First-principles data

- Fe-Zr-Al compound Fe2ZrAl (space group Fm-3m): r²SCAN average Bader volume of Fe 17.1 Å^3, average Bader volume of Zr 13.8 Å^3, average Bader volume of Al 11.2 Å^3
- Ba2AgSb (barium silver antimonide) (space group Fm-3m): r²SCAN and r²SCAN+rVV10 electronic part of the relative permittivity (ε_el) 21.5, ionic permittivity 12.8, n 4.64, birefringence 0.000, reflectivity below the band gap 0.417, electronic contribution to the polarizability 29.3 Å³ per formula unit
- La3Ni2S6 (lanthanum nickel sulfide) (space group I4/mmm), +2.4% biaxial strain in the (001) plane, other dimensions held: HSE (remark: doubtful: this method may have relaxed the cell to another structure than the given one) mean density of states in a window of roughly ±0.4 eV centred on E_F 0.175 states/eV per atom
- Er-Fe-Co compound Er2Fe15Co2 (space group R-3m): r²SCAN average volume per atom 13.5 Å³/atom
- ScTaS4 (space group C2/m): r²SCAN+rVV10 enthalpy of formation -1.53 eV/atom
- BaTiO3/KxNa1−xNbO3 (x = 0.5) heterojunction, coherently strained to (001)-oriented KSbO3: a dielectric-dependent hybrid with spin–orbit coupling (remark: this method failed a lab check: barrier for electrons) conduction band discontinuity ΔE_c (positive if higher in K0.5Na0.5NbO3) -0.405 eV
- Sc-Mg-Ga compound Sc2MgGa2 (space group P4/mbm): r²SCAN shear elastic modulus 50 GPa, E 123 GPa
- V-W compound VW (space group Fd-3m), +1.5% biaxial strain in the (111) plane, other dimensions held: HSE softest optical mode frequency at q = 0 (negative if unstable) 185.2 cm-1